formula	space group	system	method	remark	result	measured
triclinic C10H10O4Te2	P-1, #2	-	G0W0+BSE	-	electron–hole binding energy of the lowest direct excitonic state 1.130 eV; energy of the first bright exciton 3.791 eV; real part of the complex refractive index at 589 nm with excitonic effects 1.900	-
ZnCN2	R-3m	-1% uniaxial strain along [1-100]	HSE06+BSE	-	electron–hole binding energy of the lowest direct excitonic state 0.473 eV; real part of the complex refractive index at 589 nm with excitonic effects 2.224	-
orthorhombic hafnium oxide	Pca2_1, #29	+1% biaxial strain parallel to (100)	HSE06+BSE	-	electron–hole binding energy of the lowest direct excitonic state 0.658 eV; energy of the first bright exciton 5.634 eV; real part of the complex refractive index at 589 nm with excitonic effects 2.248	unstrained HfO2 (phase not stated): refractive index 2.08 (at 480 nm)
tetragonal RbCuC2	P4_2/mmc, #131	-	HSE06+BSE	-	electron–hole binding energy of the lowest direct excitonic state 0.974 eV; energy of the first bright exciton 2.370 eV	-
tetragonal C2HgN2	I-42d, #122	pressure: 6 GPa	HSE06+BSE	-	electron–hole binding energy of the lowest direct excitonic state 1.123 eV; energy of the first bright exciton 4.968 eV; real part of the complex refractive index at 589 nm with excitonic effects 1.901	C2HgN2 (tetragonal, I-42d) at ambient pressure: refractive index 1.645 (at 589 nm, single value for anisotropic crystal)
montroydite (HgO)	Pnma	+2% biaxial strain in the (001) plane	G0W0+BSE	-	electron–hole binding energy of the lowest direct excitonic state 0.577 eV	-
monoclinic barium metaniobate	C2/m, #12	-	G0W0+BSE	-	electron–hole binding energy of the lowest direct excitonic state 1.000 eV; real part of the complex refractive index at 589 nm with excitonic effects 2.048	-
trigonal LaZrTaO6	P-31c, #163	constrained to the LaTiTaO6 lattice	G0W0+BSE	doubtful	electron–hole binding energy of the lowest direct excitonic state 0.734 eV; energy of the first bright exciton 5.726 eV; real part of the complex refractive index at 589 nm with excitonic effects 2.107	-
hexagonal boron nitride	-	strained +1.5% in shear between [0001] and [1-100]	G0W0+BSE	-	electron–hole binding energy of the lowest direct excitonic state 0.847 eV; energy of the first bright exciton 6.132 eV; real part of the complex refractive index at 589 nm with excitonic effects 2.059	unstrained BN (hexagonal, P63/mmc): exciton binding energy 130 meV, refractive index 1.8
delafossite silver aluminate	R-3m, #166	pressure: 6 GPa	HSE06+BSE	-	electron–hole binding energy of the lowest direct excitonic state 0.423 eV; energy of the first bright exciton 3.872 eV; real part of the complex refractive index at 589 nm with excitonic effects 2.472	-
Sr3In3Ge2NbO14	P321	-	HSE06+BSE	-	electron–hole binding energy of the lowest direct excitonic state 0.691 eV; energy of the first bright exciton 3.804 eV; real part of the complex refractive index at 589 nm with excitonic effects 2.009	-
magnesium oxide	-	-	G0W0+BSE	-	electron–hole binding energy of the lowest direct excitonic state 0.585 eV; energy of the first bright exciton 7.405 eV; real part of the complex refractive index at 589 nm with excitonic effects 1.688	exciton binding energy 140 meV (rocksalt), refractive index 1.7 (at 2200 nm, 298 K)
rhombohedral RbK2ScCl6	R-3, #148	-	HSE06+BSE	-	electron–hole binding energy of the lowest direct excitonic state 2.337 eV; energy of the first bright exciton 3.903 eV; real part of the complex refractive index at 589 nm with excitonic effects 1.747	-
Rb3VCO8	Cm	-	HSE06+BSE	-	electron–hole binding energy of the lowest direct excitonic state 3.232 eV	-
orthorhombic strontium peroxide	Immm, #71	pressure: 5 GPa	HSE06+BSE	-	electron–hole binding energy of the lowest direct excitonic state 1.922 eV	-
monoclinic LiO2Cl	C2/c, #15	-	HSE06+BSE	-	electron–hole binding energy of the lowest direct excitonic state 2.242 eV	-
Cs2KZrOF5	I4mm	-	G0W0+BSE	-	electron–hole binding energy of the lowest direct excitonic state 3.543 eV; energy of the first bright exciton 6.758 eV; real part of the complex refractive index at 589 nm with excitonic effects 1.540	-
tetragonal ordered Si0.5Ge0.5O2	I-4, #82	-	HSE06+BSE	-	electron–hole binding energy of the lowest direct excitonic state 1.474 eV; reflectance (589 nm) 5.537 %; n(589 nm) 1.615	-
Sc2H2FBr3	P3m1	-	HSE06+BSE	-	electron–hole binding energy of the lowest direct excitonic state 0.715 eV; energy of the first bright exciton 3.370 eV; real part of the complex refractive index at 589 nm with excitonic effects 2.433	-
rhombohedral SrMg2TeO6	R-3, #148	-	G0W0+BSE	-	electron–hole binding energy of the lowest direct excitonic state 1.557 eV; energy of the first bright exciton 5.621 eV; real part of the complex refractive index at 589 nm with excitonic effects 1.768	-
tetragonal RbMgTlF4	I4mm, #107	-	HSE06+BSE	-	electron–hole binding energy of the lowest direct excitonic state 0.934 eV; energy of the first bright exciton 4.417 eV; real part of the complex refractive index at 589 nm with excitonic effects 1.834	-
rhombohedral Ca2LaTaO6	R-3, #148	-	HSE06+BSE	doubtful	electron–hole binding energy of the lowest direct excitonic state 1.082 eV; energy of the first bright exciton 4.775 eV; real part of the complex refractive index at 589 nm with excitonic effects 2.064	-
trigonal CaTlO6I	P312, #149	-	HSE06+BSE	-	electron–hole binding energy of the lowest direct excitonic state 0.750 eV; real part of the complex refractive index at 589 nm with excitonic effects 2.082	-
trigonal Ba3HfZrTiO9	P3m1, #156	-	HSE06+BSE	-	electron–hole binding energy of the lowest direct excitonic state 0.804 eV; energy of the first bright exciton 3.850 eV; real part of the complex refractive index at 589 nm with excitonic effects 2.230	-
K2NiF4-type dicalcium silicate	-	+3% biaxial strain parallel to (100)	HSE06+BSE	-	electron–hole binding energy of the lowest direct excitonic state 0.610 eV; energy of the first bright exciton 6.175 eV; real part of the complex refractive index at 589 nm with excitonic effects 1.967	unstrained Ca2SiO4 (larnite): refractive index 1.715 (at 589 nm, single tabulated value)
wurtzite BeO	P63mc	+2% uniaxial strain along [11-20]	HSE06+BSE	-	electron–hole binding energy of the lowest direct excitonic state 0.652 eV; energy of the first bright exciton 8.698 eV; real part of the complex refractive index at 589 nm with excitonic effects 1.794	unstrained BeO (hexagonal, P63mc): refractive index 1.719 (293 K); unstrained BeO (wurtzite, P63mc): exciton binding energy 175 meV
tetragonal Ba2ZnF6	I4/mmm, #139	-	HSE06+BSE	-	electron–hole binding energy of the lowest direct excitonic state 1.649 eV; energy of the first bright exciton 7.141 eV; strong optical absorption onset E_onset at 10 μm⁻¹ 6.931 eV; reflectance (589 nm) 5.616 %; n(589 nm) 1.621	-
alpha-quartz SiO2	P3221	-	HSE06+BSE	-	electron–hole binding energy of the lowest direct excitonic state 1.323 eV; real part of the complex refractive index at 589 nm with excitonic effects 1.585	exciton binding energy 0.6 eV (α-quartz, single crystal, approximate, absorption edge minus first exciton peak), refractive index 1.55 (quartz, average index)
tetragonal VNbO5	P4/nmm, #129	-	HSE06+BSE	-	electron–hole binding energy of the lowest direct excitonic state 0.747 eV	-
orthorhombic sulfur dioxide	Aea2, #41	pressure: 6 GPa	HSE06+BSE	-	electron–hole binding energy of the lowest direct excitonic state 2.449 eV; energy of the first bright exciton 2.230 eV	-
rhombohedral Ag3TiF7	R3m, #160	+2% axial strain in the [11-20] direction	HSE06+BSE	-	electron–hole binding energy of the lowest direct excitonic state 1.074 eV; energy of the first bright exciton 2.438 eV	-
monoclinic silicon tetrafluoride	C2/c, #15	-	G0W0+BSE	-	electron–hole binding energy of the lowest direct excitonic state 3.116 eV; energy of the first bright exciton 11.05 eV; real part of the complex refractive index at 589 nm with excitonic effects 1.316	-